DFT results

## tetradymite-type Bi₂Te₂Se
optB88-vdW results
cell volume (hexagonal axes, Z = 3): 505.2 Å³

## La₃AgGa (Cmcm, #63)
r2SCAN meta-GGA results
cell volume: 594.2 Å³
number of formula units Z: 4

## Ca₇SnN₆ (Ibam, #72)
HSE06 hybrid DFT results
cell volume (Z = 4): 944.7 Å³

## Sc₂CS (R-3m, #166)
r2SCAN meta-GGA results
cell volume (hexagonal axes): 183.0 Å³
number of atoms in the cell: 12
volume per atom: 15.25 Å³

## AlB2N3 (Fmm2)
rVV10 results
cell volume (Z = 4): 251.3 Å³

## CsCrVCl₆ (P312, #149)
GGA-PBEsol results
cell volume: 259.0 Å³
number of atoms in the cell: 9
volume per atom: 28.78 Å³

## BaCo₄P₁₂ (Im-3, #204)
GGA-PBE results
cell volume: 488.2 Å³
number of atoms in the cell: 34

## In3Ga2P3Sb2 (F222)
PET-OMat-S (machine-learned potential) results
cell volume: 1113 Å³
number of formula units Z: 4

## Nb₃Se₂Te₄ (P-6m2, #187)
rev-vdW-DF2 results
cell volume (9 atoms): 232.5 Å³

## MgZn₃O₄ (P3m1, #156)
rigid-ion Morse (force field) results
cell volume: 93.88 Å³
number of formula units Z: 1

## ordered W₀.₅Mo₀.₅Te₂ (P-6m2, #187)
optB86b-vdW results
cell volume (6 atoms): 152.3 Å³

## V₃MoO₈ (Immm, #71)
GGA-PBEsol results
cell volume: 240.0 Å³
number of formula units Z: 2

## SrNiSi₂ (Cmcm, #63)
r2SCAN meta-GGA results
cell volume (16 atoms): 292.0 Å³
volume per atom: 18.25 Å³

## Sr₂ZrO₄ (Pbam, #55)
GGA-PBEsol results
cell volume: 205.4 Å³
number of atoms in the cell: 14
volume per atom: 14.67 Å³

## 10H-ZnS (P63mc)
GGA-PBEsol results
cell volume: 384.8 Å³
number of formula units Z: 10

## TiNi2Al (Fm-3m)
vdW-DF-C09 results
cell volume: 200.3 Å³
number of atoms in the cell: 16
volume per atom: 12.52 Å³

## RbNa₂CuO₂ (Pnnm, #58)
LDA+U results
cell volume: 200.5 Å³
number of formula units Z: 2

## Li₃Au (Fm-3m, #225)
GGA-PBE results
cell volume: 248.9 Å³
number of formula units Z: 4
volume per atom: 15.56 Å³

## TiAg (Fd-3m, #227)
GGA-PBEsol results
remark: doubtful: the cell isn't fully relaxed
cell volume: 541.7 Å³
number of atoms in the cell: 32
volume per atom: 16.93 Å³

## Rb₂NpO₄ (I4/mmm, #139)
r2SCAN+U results
cell volume (14 atoms): 261.0 Å³

## Y₂Zr₂Ir₄AlGa (C222, #21)
HISS results
cell volume: 392.5 Å³
number of formula units Z: 2

## ScHfMo₄ (F-43m, #216)
DFT-LDA results
cell volume (24 atoms): 410.5 Å³

## CrMoN₂ (P6₃/mmc, #194)
CHGNet 0.3.0 (machine-learned potential) results
cell volume: 72.97 Å³
number of formula units Z: 2
volume per atom: 9.122 Å³

## Hf₂TiPt₃Zn₃ (P6₃/mmc, #194)
r2SCAN meta-GGA results
cell volume: 288.4 Å³
number of atoms in the cell: 18